Computed values

r2SCAN gives MgRuGe2 (Cmcm) a product of resistivity and electron mean free path along the least favourable axis of 39.9 ×10⁻¹⁶ Ω m².
r²SCAN+rVV10 predicts that P6₃/mcm Y₅Ge₃ (0001) on R3̄m GeSb₂Te₄ (0001) (remark: this method failed a lab check: work of separation) has an ideal work of separation (W_sep) of 2.22 J/m^2.
r²SCAN+rVV10 with HSE06 band edges predicts that a carbon substitutional on arsenic in lanthanum diarsenide (P2₁/c) (site 4e at 0.28 0.62 0.45, in the growth that favours it most) has a formation energy in the +1 charge state with the Fermi level at the valence band maximum of 3.53 eV, a formation energy in the 0 charge state with the Fermi level at the valence band maximum of 3.65 eV and a formation energy in the -1 charge state with the Fermi level at the valence band maximum of 3.87 eV.
r2SCAN gives beryllium monoxide (I4/m) an energy above the ground-state hull of 104 meV per atom, an E_coh of 6.19 eV atom⁻¹ and a ρ_calc of 2.61 g/cm³. As measured, BeO (P63mc) has a cohesive energy of 1183.1 kJ/mol (298.15 K, enthalpy of atomisation at 298 K) and a density of 3.01 g/cm³ (theoretical density).
derived from HSE06 and from an estimate of the branch point (r²SCAN+rVV10) predicts that MgZn2S3 (Cmc21) has an EBP − E_CBM (shifted) of -1.731 eV.
r2SCAN predicts that Ti₂Fe₃Sn (P6₃/mmc) has a μ_0M_s of 0.55 T and a spin polarization ratio at the Fermi level of 36 %.
r2SCAN gives Mg3GaSn2 (C2/c) a L* of 90, a color coordinate a* of 0.00, a yellowness (b*) of -2 and a CIELAB chroma C* of 2.
r2SCAN gives Y4In3GaSe2 (Pm) a lowest optical phonon frequency at Γ (imaginary shown as negative) of 56.97 1/cm.